Computed values

When Pm on Na's site in Na2BeSiO4 [P21/c] (site 4e at 0.0 0.21 0.11, in the growth that favours it most) is calculated with r2SCAN with HSE06 band edges (remark: further charges may be stable), the formation energy with the Fermi level at midgap is -0.26 eV.
When KTaCl2F4 [P42/mcm, no. 132] is calculated with r2SCAN, the computed Eg (direct) is 4.77 eV and the computed band gap with SOC is 4.62 eV.
When negative charge carriers (e⁻) in Ca6PtO8 [Fm-3m, no. 225] is calculated with r2SCAN + SOC, the (S²σ/τ)_max at T = 300 K is 11 ×10¹⁰ W/(m K² s), the (S²σ/τ)_max at T = 600 K is 25 ×10¹⁰ W/(m K² s) and the (S²σ/τ)_max at T = 900 K is 36 ×10¹⁰ W/(m K² s).
When CaHgO2 [R-3m, no. 166] is calculated with r2SCAN shifted to the HSE06 gap, the refractive index perpendicular to the c axis at 589 nm is 1.93 and the refractive index for 589 nm light polarised parallel to the c-axis is 2.30.
We ran HISS on HgScAu [P-62m] and found that its computed electronic band gap is 0.0 eV.
We ran PBEsol on TlAlF6 [R-3] and found that its bulk modulus B is 32 GPa.
We ran r2SCAN on beta-lithium metatitanate [C2/c, no. 15] and found that its convex hull distance ΔE_hull is 0.0 meV per atom, its cohesive energy (E_coh) is 5.60 eV/atom and its mass density is 3.46 g/cc. In experiments on Li2TiO3 (C2/c), the density is 3.412 g/cm³ (β, ceramic, biphasic sample, nominal 50 mol% Li2TiO3 in Li4SiO4, XRD Rietveld refinement).
We ran r2SCAN on Pd2AgAl [P4/mmm, no. 123] and found that its bulk modulus B is 147 GPa.
When the BiScRuO6(0001) surface [P-31c, no. 163] (terminated by half a layer of Bi over 3 O) is calculated with r2SCAN, the isotropic surface stress f (tensile positive) is -0.8 N/m.
We ran r2SCAN+rVV10 on C12H14CuN4O4 [Fdd2, no. 43] and found that its convex hull distance ΔE_hull is 192 meV per atom, its cohesive energy (E_coh) is 4.86 eV/atom and its mass density is 1.73 g/cc.
We ran HSE06 on tetragonal potassium metaniobate ((110) biaxial strain, ε = +2%) (remark: doubtful) and found that its hole conductivity effective mass (directional harmonic mean) is 1.471 mₑ.
When Cr on InGaP2(001) is calculated with r2SCAN, the interface energy E_int is 1.06 J/m².
We ran r2SCAN+rVV10 on BeCu2GeSe4 [I-42m] and found that its V/N is 20 Å³ per atom.
We ran r2SCAN+rVV10 on C12H8CdI2N4O [P21, no. 4] and found that its band gap pressure coefficient is -31.8 meV/GPa, its computed slope of Eg versus the natural logarithm of volume is 0.39 eV, its computed logarithmic volume derivative of the minimum direct bandgap is 0.77 eV and its bulk modulus of elasticity is 12.2 GPa.
When Ca2FeO2F2 [I4/mmm, no. 139] is calculated with PET-OMat-S (machine-learned potential), the lowest Γ-point phonon frequency excluding acoustic modes (imaginary reported as negative) is 134.0 1/cm.
When C5H5CuIN3O2 [P21/c, no. 14] is calculated with r2SCAN+rVV10, the mean Bader atomic volume of copper is 13.9 Å^3, the mean Bader atomic volume of carbon is 9.3 Å^3, the mean Bader atomic volume of oxygen is 17.9 Å^3, the mean Bader atomic volume of nitrogen is 12.5 Å^3, the mean Bader atomic volume of hydrogen is 4.9 Å^3 and the mean Bader atomic volume of iodine is 40.8 Å^3.